[r2SCAN+U] MnTiO4 (space group P-421m): volumetric mass density = 4.68 g/cm³, signed distance to the hull of all other phases (positive above) = 22 meV atom⁻¹
[DFT (r2SCAN)] perovskite LiEuH3: volumetric mass density = 5.22 g/cm³, crystal binding energy relative to isolated atoms = 2.76 eV per atom, total DOS at the Fermi energy = 0.04 per eV per atom
[DFT-PBE] Ti2CSb2 (space group P63/mmc): volumetric mass density = 5.70 g/cm³, signed distance to the hull of all other phases (positive above) = 8 meV atom⁻¹, crystal binding energy relative to isolated atoms = 5.32 eV per atom, total DOS at the Fermi energy = 0.45 per eV per atom
[DFT (r2SCAN)] silver nitrate (space group R-3c): volumetric mass density = 4.340 g/cm³, average nearest-neighbor distance ⟨d_NN⟩ = 1.499 Å, unit-cell parameter a = 5.155 Å, average Ag-site bond length (6 nearest neighbors) = 2.435 Å; vs measured: a = 5.168, c = 16.903 Å (calcite type, 423 K); AgNO3 (Pbca): density 4.4 g/cm³ (298 K)
[DFT (r2SCAN)] MnNbO4 (space group P-421m): volumetric mass density = 5.26 g/cm³, crystal binding energy relative to isolated atoms = 6.05 eV per atom; vs measured: MnNbO4 (rutile, P42/mnm): density 5.02 g/cm³ (293 K, pycnometry)
[DFT-PBE] K2Ag4S3 (space group P-42m): volumetric mass density = 2.36 g/cm³, signed distance to the hull of all other phases (positive above) = 99 meV atom⁻¹, crystal binding energy relative to isolated atoms = 2.76 eV per atom
[r2SCAN+rVV10] Ba2Ga2I (space group P63/mmc): volumetric mass density = 5.30 g/cm³, signed distance to the hull of all other phases (positive above) = -77 meV atom⁻¹, crystal binding energy relative to isolated atoms = 3.48 eV per atom, total DOS at the Fermi energy = 0.36 per eV per atom
[r2SCAN+rVV10] Sr2Bi3Sb3 (space group P4mm): volumetric mass density = 8.03 g/cm³, signed distance to the hull of all other phases (positive above) = 121 meV atom⁻¹, crystal binding energy relative to isolated atoms = 2.97 eV per atom, total DOS at the Fermi energy = 0.43 per eV per atom
[r2SCAN+rVV10] HgTl3Bi (space group I4mm): volumetric mass density = 11.71 g/cm³, signed distance to the hull of all other phases (positive above) = 17 meV atom⁻¹, crystal binding energy relative to isolated atoms = 2.09 eV per atom, total DOS at the Fermi energy = 0.42 per eV per atom
[DFT (r2SCAN)] Ba3Ta2O7 (space group I4/mmm): volumetric mass density = 8.14 g/cm³, crystal binding energy relative to isolated atoms = 6.58 eV per atom, total DOS at the Fermi energy = 0.23 per eV per atom
[DFT (r2SCAN)] CoBe2Zn2 (space group I4/mmm): volumetric mass density = 6.53 g/cm³, signed distance to the hull of all other phases (positive above) = 57 meV atom⁻¹, crystal binding energy relative to isolated atoms = 3.14 eV per atom, total DOS at the Fermi energy = 0.26 per eV per atom
[r2SCAN+rVV10] NiGe2Se4 (space group P2/m): volumetric mass density = 5.16 g/cm³, signed distance to the hull of all other phases (positive above) = 37 meV atom⁻¹, crystal binding energy relative to isolated atoms = 3.69 eV per atom